TmZrPd4Sn2 (R-3m, rhombohedral) by PBE -> formation energy -0.81 eV per atom
CrNiP (Pnma) by PBE -> formation energy -0.53 eV per atom
NiMnI2 (R3m, rhombohedral) by r²SCAN+rVV10 -> formation energy -0.30 eV per atom
NdSeCl (P-62m) by PBE -> formation energy -2.06 eV per atom
ZrTi2N3I3 (Pmm2, orthorhombic), spin-restricted by r²SCAN+rVV10 -> formation energy -1.46 eV per atom
K2Zn(CN)4 (Fd-3m) by r²SCAN -> formation energy -0.20 eV per atom [lab value: formation enthalpy = -100 kJ/mol, or -0.09422 eV/atom (298 K)]
LiVO2 (Cm, monoclinic) by r²SCAN -> formation energy -2.48 eV per atom
TaWN (P3m1, trigonal) by PET-OMat-S (machine-learned potential) -> formation energy -0.37 eV per atom
ordered MnNiSb0.5As0.5 (I-42d, tetragonal) by r²SCAN -> formation energy -0.38 eV per atom
RhNiAl2 (P4/mmm, tetragonal) by LDA -> formation energy -0.88 eV per atom
MnS4 (P1, triclinic) by PBE -> formation energy -0.34 eV per atom
AlB2-type GdB2 by PBE -> formation energy -0.48 eV per atom
Li2MgSn (Fm-3m) by r²SCAN -> formation energy -0.36 eV per atom
CsNbMoO6 (Ima2, orthorhombic) by r²SCAN -> formation energy -2.53 eV per atom
Nb6PdPt (Pm-3, cubic) by r²SCAN+rVV10 -> formation energy -0.31 eV per atom
InTaS2 (P63/mmc, hexagonal) by vdW-DF-cx -> formation energy -0.94 eV per atom